Computed values

Nb4Fe2N (space group Fd-3m), (111) surface, ending in 3 Fe over 3 Nb and, on the other side, ending in 3 Nb over NbN3 by r²SCAN → mean surface energy γ 2.48 J m-2, average of the principal surface stresses (mean of both faces, tension positive) 2.8 N/m
KFeMo2O8 (space group P-3m1, no. 164) by HSE06 → calculated energy gap 3.9 eV
YAgGa2Al (space group I-4m2, no. 119) by r²SCAN → ⟨q_Bader⟩(Y) 1.66 e, ⟨q_Bader⟩(Ag) -0.76 e, ⟨q_Bader⟩(Ga) -1.08 e, ⟨q_Bader⟩(Al) 1.26 e
Fe2VSi (space group Fm-3m, no. 225) by r²SCAN → shear modulus G 132 GPa, modulus of elasticity 326 GPa
Sc2Cu2Ga3 (space group Cmcm, no. 63) by r²SCAN → ⟨q_Bader⟩(Sc) 1.55 e, ⟨q_Bader⟩(Cu) -0.47 e, ⟨q_Bader⟩(Ga) -0.72 e
Te2O5 (space group P21, no. 4) by r²SCAN → average volume of tellurium atoms by Bader partitioning 14.0 Å3, average volume of oxygen atoms by Bader partitioning 14.4 Å3
CdO (space group F-43m, no. 216), temperature: 300 by Boltzmann equation in PET-MAD, on a structure that the potential relaxed and DFT didn't → average κ_L at 300 K (MLIP, BTE) 14.45 W m-1 K-1, κ_L along the highest-κ_L direction (BTE, MLIP, 300 K) 14.45 W m-1 K-1, lattice thermal conductivity along the least conductive direction at 300 K (BTE, machine-learned potential) 14.45 W m-1 K-1, κ_L,max/κ_L,min at 300 K (MLIP, BTE) 1.00, average isotopically pure lattice thermal conductivity at 300 K (BTE, machine-learning potential) 14.87 W m-1 K-1, average phonon linewidth as a percentage of frequency at 300 K from a BTE calculation with a machine learning potential (MLP) 1.29 %
La2PtGe (space group Amm2) by HSE06 → softest optical mode frequency at q = 0 (negative if unstable) 65.18 cm^-1
Al4TeSe2S (space group Pm, no. 6) by HSE06+D3(BJ) → bulk elastic modulus 34 GPa
CsSr5N10 (space group P4/mmm) by r2SCAN+rVV10 → heat of formation -0.6 eV atom⁻¹
CaMn4Al8 (space group I4/mmm), neutral Al-on-Mn antisite, 26-atom cell by SG4 (remark: not the ground state; doubtful) → density of states within about 0.4 eV of the Fermi energy 0.661 states/eV per atom
6H-SiC (space group P63mc), at 7.5 GPa by PBEsol → softest optical mode frequency at q = 0 (negative if unstable) 139.8 cm^-1, lattice thermal conductivity (κ_xx + κ_yy + κ_zz)/3 at 300 K 428.8 W m-1 K-1, κ_lat ⊥ c at 300 K 486.5 W m-1 K-1, κ_L along the c axis at 300 K 313.4 W m-1 K-1, orientation-averaged phonon thermal conductivity at 300 K for isotopically pure material 490.6 W m-1 K-1; vs measured: SiC (6H, P63mc) at ambient pressure: thermal conductivity 4.9 W/(cm K) (300 K), thermal conductivity 490 W/(m K) (single crystal, in the basal plane, 300 K, high purity), thermal conductivity 273 W/(m K) (single crystal, along c, 300 K, semi-insulating)
Tl2BiGaO4 (space group Pmn21, no. 31) by HSE06 → calculated minimum vertical gap between the valence and conduction bands 2.38 eV, calculated E_g^SOC 2.09 eV, calculated E_g^dir (with SOC) 2.32 eV
CaAu2Ga (space group P63/mmc, no. 194) by r²SCAN → spectral extent of optical hyperbolicity 0.00 eV, average interband contribution to Im(ε) in the 800–2500 nm range 43
BaCu3Pd4O12 (space group Im-3) by r2SCAN+U → N_5d(E_F) of Ba in states/(eV·Ba atom) 0.015, N_3d(E_F) of Cu in states/(eV·Cu atom) 0.19, N_4d(E_F) of Pd in states/(eV·Pd atom) 0.16, N_2p(E_F) of O in states/(eV·O atom) 0.19
P6/mmm YSi2(11-20) on Fm-3m K2O(111) by r2SCAN+rVV10 with HSE06 band edges (remark: this method failed a lab check: a barrier's change between two metals on one substrate) → electron Schottky barrier 2.53 eV, hole Schottky barrier 0.68 eV
GaCl2I (space group C2/m, no. 12), external pressure of 6 GPa by r2SCAN+D3(BJ) → calculated direct band gap 3.438 eV
pyrite-type PtP2 (space group Pa-3), Pt vacancy by r2SCAN with HSE06 band edges (remark: further charges may be stable) → zero-phonon transition energy for hole capture by the q = -2 defect 0.84 eV, lattice relaxation energy for hole capture by the -2 charge state 0.04 eV, E_em (radiative h⁺ capture, initial charge -2) 0.81 eV, full width at half maximum of the emission band at 300 K for hole capture at charge -2 0.11 eV
sodalite-type Cd4Al6O12Te by r²SCAN → largest electro-optic tensor element r_ij 2.17 pm/V, (n³r)_max 12.9 pm/V, max. EO figure of merit n³r/ε_r (ε_r parallel to the field) 1.83 pm/V, refractive index 1.813
AgAsS (space group Pnma) by r2SCAN + SOC (remark: The undoped crystal's own electrons and holes change the coefficient by 10 μV/K or more up to 10¹⁸ per cm³ at 300 K, up to 10¹⁹ at 600 K and up to 10²⁰ at 900 K, and the second set's often at heavier doping and lower temperature too. Those values, of which some even have their sign reversed, hang on the gap, and on giving electrons and holes the same relaxation time. r2SCAN usually makes a gap too narrow. HSE06 gives these bands a gap of 0.60 eV) → thermopower S (undoped, T = 300 K) -27 μV K⁻¹, thermopower S (undoped, T = 600 K) -62 μV K⁻¹, thermopower S (undoped, T = 900 K) -72 μV K⁻¹
Sc2PdB6 (space group Pbam) by r²SCAN → ε_2 at 0.5 eV excluding the intraband (Drude) term 72, ε_2 at 0.75 eV excluding the intraband (Drude) term 46, ε_2 at 1 eV excluding the intraband (Drude) term 27, ε_2 at 1.25 eV excluding the intraband (Drude) term 19, ε_2 at 1.5 eV excluding the intraband (Drude) term 15, ε_2 at 2 eV excluding the intraband (Drude) term 16
WPtGe (space group Pnma), on the lattice of TiPtGe by SCAN+rVV10 → calculated energy gap 0.0 eV
Nb14MoRu (space group Cmmm) by r²SCAN → mean atomic volume 18 Å³/atom
YTaN2 (space group P63/mmc, no. 194) by r²SCAN → density 10.26 g/cm^3, formation energy with respect to competing phases 24 meV per atom, atomization energy per atom 7.05 eV atom⁻¹, Fermi-level density of states 0.02 per eV per atom